Simulation summary

Compound	Symmetry	Functional	Result
Ag3Br2Cl	P3m1	r2SCAN + spin-orbit coupling	VB spin splitting 13 meV; valence-band spin-splitting strength αv 0.14 eV Å; conduction-electron spin splitting 0.00 meV
AgBr4Cu2Tl	I222	r2SCAN + spin-orbit coupling	VB spin splitting 1 meV; valence-band spin-splitting strength αv 0.06 eV Å; conduction-electron spin splitting 940 meV; conduction band spin splitting parameter αc 2.0 eV Å
AlAs2Cs2Na	Ibam	r2SCAN + spin-orbit coupling	VB spin splitting 0.00 meV; valence-band spin-splitting strength αv 0.00 eV Å; conduction-electron spin splitting 0.00 meV; conduction band spin splitting parameter αc 0.00 eV Å
Cl6K2PbTl2	C2/m	r2SCAN + spin-orbit coupling	VB spin splitting 0.00 meV; valence-band spin-splitting strength αv 0.00 eV Å; conduction-electron spin splitting 0.00 meV; conduction band spin splitting parameter αc 0.00 eV Å